First-principles data

Crystal & Space group & System & Functional & Remark & Result \\
\hline
Rh(001) on In2O3(0001) (corundum structure) & - & - & r2SCAN+rVV10 & - & interfacial distance 1.96 angstrom \\
Y5BiSb4 & R-3m & - & HSE06 & - & theoretical energy band gap 0.00 eV \\
rhombohedral K₃B₆O₁₀Br & R3m, no. 160 & oxygen monovacancy, site 3a at 0 0 0.66 & r2SCAN with HSE06 band edges & further charges may be stable & transition level ε(2+/+) measured from the VBM 3.14 eV; transition level ε(2+/+) measured down from the CBM 3.52 eV; transition level ε(+/0) measured from the VBM 3.14 eV; donor ionization energy (+/0) 3.51 eV \\
rhombohedral Cu₃NbSe₃S & R3m, no. 160 & - & r²SCAN & signs depend on the cell's orientation & Pockels coefficient r33 0.92 pm/V; Pockels coefficient r22 -0.83 pm/V; Pockels coefficient r51 -0.34 pm/V; Pockels coefficient r13 -0.25 pm/V \\
hexagonal Sc₄C₂BiAs & P6̄m2, no. 187 & - & r²SCAN & - & unscreened plasma frequency 4.59 eV; Fermi velocity v_F (rms) 7.63 ×10⁵ m/s; resistivity–mean free path product (ρλ) 19.9 ×10⁻¹⁶ Ω m²; ω_p,min 0.15 eV; maximum plasma frequency 5.63 eV; resistivity × MFP along the best axis 13.3 ×10⁻¹⁶ Ω m² \\
monoclinic intermetallic Co₆PtPd & Cm, no. 8 & - & PBEsol & - & ρ_calc 11.65 g/cc; mean nearest-neighbour distance 2.539 angstrom; a-axis length 10.19 angstrom; length of lattice vector b 7.209 angstrom; unit cell dimension c 8.049 angstrom; cell angle beta (conventional cell) 108.5 ° \\
a-Al₂₉.₈Si₁₁O₄₃.₈N₁₅.₄ & - & - & r2SCAN with HSE06's shift & a learned potential made the glass & theoretical optical gap E_opt from Tauc extrapolation 5.151 eV; refractive index at a wavelength of 633 nm 1.758 \\
orthorhombic barium aluminum oxide BaAl₄O₇ & Pnma, no. 62 & - & r²SCAN & - & vibrational contribution to the free energy at 50 K 84 meV per atom; vibrational contribution to the free energy at 100 K 82 meV per atom; vibrational contribution to the free energy at 200 K 73 meV per atom; vibrational contribution to the free energy at 298 K 58 meV per atom; vibrational contribution to the free energy at 600 K -21 meV per atom; vibrational contribution to the free energy at 1000 K -178 meV per atom \\
tetragonal Fr₄AlSbCl₁₂ & P4/mmm, no. 123 & 121Sb Mössbauer spectroscopy & r2SCAN+rVV10 & - & Sb Mössbauer shift δ (w.r.t. InSb) 4.61 mm/s; antimony nuclear quadrupole coupling e²Qq 0.14 mm/s; EFG V_zz (Sb) -0.31 ×10²¹ V/m²; Sb quadrupolar asymmetry parameter η_Q 0.00 \\
orthorhombic intermetallic FeAl₆ & Cmcm, no. 63 & - & r²SCAN & - & E_f -0.13 eV per atom \\
monoclinic Tm₅As₂O₁₀Cl & C2/m, no. 12 & - & r²SCAN & - & atomic volume 13.7 Å3/atom \\
orthorhombic intermetallic Ba₂MgAgZn₂ & Ibam, no. 72 & - & r²SCAN & - & Ba magnetic moment 0.04 μB \\
tetragonal intermetallic Y₅CuZn₄ & P4/mmm, no. 123 & - & r²SCAN & - & L* 74; a* (CIELAB colour) 0.00; b* value 2; C* (CIELAB color) 2 \\
strontium fluorapatite (Sr₅(PO₄)₃F) & - & (101̄1) face, outermost layer half a plane of O, subsurface Sr, half a plane of O and O & r²SCAN & - & outward relaxation of surface O atoms relative to the slab center -0.06 angstrom \\
rhombohedral sulfur trioxide trimer & R3m, no. 160 & (112̄0) face & r²SCAN & - & specific surface energy 0.00 J m-2 \\
C16H11FO4 & P-1 & - & r2SCAN+rVV10 & - & number of 2p electrons per fluorine atom in filled states 5.3; F 2p-band center vs. VBM (occupied states) -6.37 eV \\
tetragonal titanium cobalt tin antimonide Ti₁₀CoSnSb₄ & I422, no. 97 & - & r²SCAN & - & Ti 3d contribution to N(E_F) in states per eV per Ti atom 0.99; Co 3d contribution to N(E_F) in states per eV per Co atom 0.59; Sn 5s contribution to N(E_F) in states per eV per Sn atom 0.009; Sn 5p contribution to N(E_F) in states per eV per Sn atom 0.13; Sb 5s contribution to N(E_F) in states per eV per Sb atom 0.006; Sb 5p contribution to N(E_F) in states per eV per Sb atom 0.054 \\
MgIrIn & Fddd & - & r²SCAN & - & σ_abs/V for a small spherical nanoparticle in water at λ = 400–700 nm 21 μm²/μm³; σ_abs/V for a small spherical nanoparticle in water at λ = 700–1350 nm 8.3 μm²/μm³ \\
monoclinic mercury zinc selenide HgZn₂Se₃ & Cc, no. 9 & - & r2SCAN + SOC & - & VB split-off energy 0.33 eV; spin splitting of the valence band 0.00 meV; α (VB spin splitting) 0.09 eV Å; conduction-band spin splitting 0.00 meV \\
triclinic C₂₄H₃₇AuCl₄O₁₀ & P1̄, no. 2 & - & r2SCAN+rVV10 & - & average Bader volume of Au 21.1 Å^3; average Bader volume of H 5.7 Å^3; average Bader volume of C 8.8 Å^3; average Bader volume of O 13.4 Å^3; average Bader volume of Cl 30.3 Å^3 \\
monoclinic BiSbTe₃ & P2/m, no. 10 & - & r2SCAN+rVV10 & - & convex hull distance ΔE_hull 0.0 meV per atom; cohesive energy per atom 2.77 eV per atom; ρ_calc 6.97 g/cc; ΔE_f with SOC -0.157 eV per atom \\
La3Mo4O16F & P-1 & O vacancy, site 2i at 0.45 0.83 0.0 & DD-RSH-CAM & further charges may be stable & transition level ε(2+/+) measured from the VBM 4.47 eV; transition level ε(2+/+) measured down from the CBM 2.29 eV; transition level ε(+/0) measured from the VBM 4.98 eV; donor ionization energy (+/0) 1.78 eV \\
hexagonal tantalum gallium carbide Ta₄GaC₃ & P6₃/mmc, no. 194 & - & r²SCAN & - & G 158 GPa; elastic modulus 392 GPa \\
Ba2ScSbO6 & Fm-3m & - & r²SCAN & - & κ_L along a at 300 K (BTE, r2SCAN) 8.98 W m⁻¹ K⁻¹; κ_ph(300 K) parallel to b from the Peierls–Boltzmann equation at the r²SCAN level 8.98 W m⁻¹ K⁻¹; κ_L,c(300 K) from DFT (r2SCAN) + phonon BTE 8.98 W m⁻¹ K⁻¹; Λ_50 at 300 K (phonon BTE, r2SCAN) 63.0 nm; mean κ_lat at 300 K with no phonon–isotope scattering (r2SCAN phonon BTE) 9.03 W m⁻¹ K⁻¹; relative weight of four-phonon processes in the scattering of heat-conducting phonons at 300 K (r2SCAN Boltzmann transport) 6.5 % \\
C8H5NO5 & P21/c & - & r2SCAN+rVV10 & - & convex hull distance ΔE_hull 462 meV per atom; cohesive energy per atom 5.13 eV per atom; ρ_calc 1.79 g/cc \\
tetragonal scandium iron nickel carbide ScFeNi₂C & P4/mmm, no. 123 & - & r²SCAN & - & real part of the dielectric function at 633 nm 2.7; ε″(633 nm) 17 \\
trigonal La₂TeI₂ & P3̄m1, no. 164 & - & r2SCAN+rVV10 & - & atomic volume 38.9 Å3/atom \\
tetragonal BaSrWMoO₈ & I4̄, no. 82 & - & PET-OMat-S (machine-learned potential) & - & elastic stiffness constant C44 24.69 GPa; highest Γ-point phonon frequency of the simulation cell 871.7 cm⁻¹; Ba₂WMoO₈–Sr₂WMoO₈ mixing energy (I4̄ endmembers as reference) 10.41 meV per atom; Poisson's ratio ν_H in the Hill approximation 0.310; isotropic aggregate V_P 4.135 km s⁻¹; transverse elastic wave velocity in the polycrystal 2.171 km s⁻¹ \\
BaAc2TiN4 & Cmcm & - & r²SCAN & - & atomic volume 19.8 Å3/atom \\
orthorhombic CsSmSiS₄ & P2₁2₁2₁, no. 19 & aluminum at the silicon position, in the growth that favours it most & r2SCAN+rVV10 with HSE06 band edges & - & E_f(q = +1, E_F = E_VBM) 1.07 eV; E_f(q = 0, E_F = E_VBM) 1.17 eV; E_f(q = -1, E_F = E_VBM) 2.12 eV \\
double perovskite Ba₂MnMoO₆ & - & - & HSE06, on the structure from r2SCAN+U, of the electrons alone, at long wavelengths & - & birefringence Δn 0.000; refractive index (RI) 2.171 \\
monoclinic potassium rhodium neptunium selenide KRhNpSe₃ & P2₁/m, no. 11 & - & r2SCAN+rVV10 & - & DOS at E_F with SOC 0.37 per eV per atom \\